Computed values

crystal; symmetry; system; functional; remark; result
orthorhombic TaPd2(100) surface; Immm, no. 71; d_slab = 7.1 Å; mBEEF; -; electronic density of states near the Fermi level (within about 0.2 eV) 0.750 states/eV per atom
trigonal Hf2SnS5Te; P3m1, no. 156; (0001) plane strained biaxially by +4.5%, remaining dimensions unchanged; rev-vdW-DF2; -; "electronic density of states near the Fermi level (within about 0.2 eV) 0.093 states/eV per atom; E(ε) − E(0) 36.55 meV atom⁻¹; average in-plane stress (tensile positive) 5.332 GPa"
A15 Ta3Au; -; -1% (001) biaxial strain; PBEsol; -; "electronic density of states near the Fermi level (within about 0.2 eV) 1.450 states/eV per atom; E(ε) − E(0) 4.925 meV atom⁻¹; average in-plane stress (tensile positive) -4.825 GPa"
tetragonal La3Cu2Zn; P4/mmm, no. 123; -; PBEsol; -; "electronic density of states near the Fermi level (within about 0.2 eV) 1.071 states/eV per atom; VRH shear modulus G 20.36 GPa; Young's modulus (Voigt–Reuss–Hill average) 54.62 GPa; C11 76.06 GPa; C12 49.50 GPa; C13 48.41 GPa"
MoCu2; P6/mmm; -; PBEsol; -; "electronic density of states near the Fermi level (within about 0.2 eV) 0.859 states/eV per atom; mean Fermi velocity ⟨vF⟩ 2.933 10⁵ m/s; VRH shear modulus G 91.37 GPa; Young's modulus (Voigt–Reuss–Hill average) 239.7 GPa; C11 344.6 GPa; C12 142.9 GPa"
trigonal Zr2TaVN4; P3m1, no. 156; -; PBEsol; doubtful: the average over energy may be far from the value at the Fermi level itself, and can even change the other way; electronic density of states near the Fermi level (within about 0.2 eV) 0.434 states/eV per atom
BiAs3; R-3m; (0001) surface, 11.0 Å film; r2SCAN; -; electronic density of states near the Fermi level (within about 0.2 eV) 0.137 states/eV per atom
cubic La2TiAlSe6; Fm-3m, no. 225; -; AM05; -; electronic density of states near the Fermi level (within about 0.2 eV) 0.656 states/eV per atom
cubic YAuCuIn(110) surface; F-43m, no. 216; d_slab = 4.8 Å; HSE06; -; electronic density of states near the Fermi level (within about 0.2 eV) 0.365 states/eV per atom
tetragonal Au2AgAl; P4/mmm, no. 123; -; MS1; -; electronic density of states near the Fermi level (within about 0.2 eV) 0.263 states/eV per atom
tetragonal Ba2PVN4; P4mm, no. 99; -; PBEsol; -; "electronic density of states near the Fermi level (within about 0.2 eV) 0.261 states/eV per atom; spin polarization ratio near the Fermi energy -0.61 %; largest local spin magnetic moment μ_spin 0.681 μB"
orthorhombic CrOs3; Pmmn, no. 59; -; PBEsol; -; "electronic density of states near the Fermi level (within about 0.2 eV) 0.793 states/eV per atom; VRH shear modulus G 232.0 GPa; Young's modulus (Voigt–Reuss–Hill average) 581.1 GPa; Poisson's ratio from the Hill-averaged bulk and shear moduli 0.252; vL (polycrystal) 6.003 km s⁻¹; speed of sound (shear waves, polycrystal) 3.455 km s⁻¹"
tetragonal Zn3BeN2O; P4/mmm, no. 123; -; PBEsol; -; "electronic density of states near the Fermi level (within about 0.2 eV) 0.070 states/eV per atom; VRH shear modulus G 44.32 GPa; Young's modulus (Voigt–Reuss–Hill average) 121.2 GPa; C11 263.9 GPa; C12 85.11 GPa; C13 102.4 GPa"
cubic V6ZnSb; Pm-3, no. 200; -; r2SCAN+SOC; -; electronic density of states near the Fermi level (within about 0.2 eV) 1.587 states/eV per atom
trigonal Ir2RhCo3(11-20) surface; P3m1, no. 156; d_slab = 7.9 Å; vdW-DF-C09; -; "electronic density of states near the Fermi level (within about 0.2 eV) 1.324 states/eV per atom; spin polarization ratio near the Fermi energy -23.34 %; largest local spin magnetic moment μ_spin 1.852 μB"
tetragonal Sc4RuAg3(110) surface; P4/mmm, no. 123; d_slab = 6.9 Å; HSE06; -; electronic density of states near the Fermi level (within about 0.2 eV) 0.682 states/eV per atom
TaPdTe4; Cm; +1% biaxial strain in the (100) plane; r2SCAN+rVV10; -; "electronic density of states near the Fermi level (within about 0.2 eV) 0.529 states/eV per atom; E(ε) − E(0) 1.503 meV atom⁻¹; average in-plane stress (tensile positive) 0.929 GPa"
orthorhombic LaZnAl(100) surface; Pnma, no. 62; d_slab = 11.5 Å; PBEsol; -; electronic density of states near the Fermi level (within about 0.2 eV) 0.737 states/eV per atom
In3AsSb2; Cm; +1.6% uniaxial strain along [010], other dimensions held; r2SCAN; -; electronic density of states near the Fermi level (within about 0.2 eV) 0.375 states/eV per atom
tetragonal Zr2Al; I4/mmm, no. 139; -; LDA; -; "electronic density of states near the Fermi level (within about 0.2 eV) 0.839 states/eV per atom; mean Fermi velocity ⟨vF⟩ 3.863 10⁵ m/s"
monoclinic ScInCS; P2/m, no. 10; -; LDA; -; electronic density of states near the Fermi level (within about 0.2 eV) 0.166 states/eV per atom
SrMgPt2Al; I-4m2; -; PBEsol; -; "electronic density of states near the Fermi level (within about 0.2 eV) 0.414 states/eV per atom; VRH shear modulus G 29.98 GPa; Young's modulus (Voigt–Reuss–Hill average) 81.09 GPa; C11 120.5 GPa; C12 63.71 GPa; C13 80.42 GPa"
tetragonal Ru2Al3; I4/mmm, no. 139; -; BEEF-vdW; -; "electronic density of states near the Fermi level (within about 0.2 eV) 0.262 states/eV per atom; polarization-averaged intraband plasma energy 4.184 eV; free-carrier plasma energy in the ab plane 4.703 eV; c-axis Drude plasma frequency 2.876 eV; (ρλ)_avg over directions 17.24 10⁻¹⁶ Ω m²; ab-plane ρ × λ 13.99 10⁻¹⁶ Ω m²"
cubic Li2PdSb; F-43m, no. 216; -; r2SCAN; -; "electronic density of states near the Fermi level (within about 0.2 eV) 0.306 states/eV per atom; mean Fermi velocity ⟨vF⟩ 8.244 10⁵ m/s; polarization-averaged intraband plasma energy 5.992 eV; (ρλ)_avg over directions 11.84 10⁻¹⁶ Ω m²"